With DFT (r2SCAN), we obtain for MgZn3S4 [Amm2] an atomic volume of 21 Å³/atom.